Calculated properties

Within DFT-r2SCAN, CsBaBr3 (Pnma) is found to have a unit cell volume of 811.8 Å³ and a number of atoms in the cell of 20. Within DFT-PBE, matlockite-type BaFI (P4/nmm) is found to have a unit cell volume of 182.2 Å³ and a number of formula units Z of 2. Within r2SCAN+D4, CuLi<sub>2</sub>P (F-43m) is found to have a unit cell volume (16 atoms) of 185.8 Å³. Within DFT-r2SCAN, face-centered cubic La is found to have a unit cell volume (4 atoms) of 147.6 Å³. O<sub>14</sub>SnTi<sub>3</sub>Y<sub>4</sub> (R-3m) was studied in PET-MAD-S 1.6 (machine-learned potential), where its unit cell volume (hexagonal axes, Z = 3) equals 791.5 Å³. Within DFT-PBE, CrV<sub>3</sub> (Fm-3m) is found to have a cell volume V of 206.1 Å³, a number of formula units Z of 4 and a volume per atom of 12.88 Å³. C<sub>4</sub>Cs<sub>2</sub>CuIrRb<sub>2</sub> (P3m1) was studied in MACE-MPA-0 (machine-learned potential), where its conventional cell volume equals 273.7 Å³ and its number of formula units Z equals 1. Hf<sub>2</sub>O<sub>8</sub>TiW (Imm2) was studied in DFT-PBEsol, where its cell volume (Z = 2) equals 279.8 Å³. Ag8Cu (C2/m) was studied in EAM (force field), where its unit cell volume equals 297.8 Å³ and its number of formula units Z equals 2. Ge3Si3N8 (Cc) was studied in PET-OMAD-S (machine-learned potential), where its unit cell volume equals 639.1 Å³, its number of formula units Z equals 4 and its volume per atom equals 11.41 Å³. SeTeW (P6<sub>3</sub>mc) was studied in rev-vdW-DF2, where its cell volume V (6 atoms) equals 141.5 Å³ and its volume per atom equals 23.59 Å³. PbHgS2 (P3m1) was studied in MACE-MPA-0 (machine-learned potential), where its volume of the conventional unit cell equals 126.6 Å³, its number of atoms in the cell equals 4 and its volume per atom equals 31.66 Å³. Within PET-MAD-S 1.6 (machine-learned potential), chalcopyrite AlCuSe<sub>2</sub> (I-42d) is found to have a cell volume of 346.1 Å³, a number of formula units Z of 4 and a volume per atom of 21.63 Å³. Au<sub>2</sub>Ca<sub>2</sub>CoNiP<sub>4</sub> (C222) was studied in DFT-HSE06, where its cell volume V (20 atoms) equals 335.5 Å³. Cd<sub>2</sub>Li<sub>5</sub> (R-3m) was studied in PET-OMat-S (machine-learned potential), where its unit cell volume (hexagonal axes, Z = 3) equals 384.8 Å³. Within DFT-r2SCAN, antifluorite Mg2Ge (Fm-3m) is found to have a unit cell volume of 258.2 Å³ and a number of atoms in the cell of 12.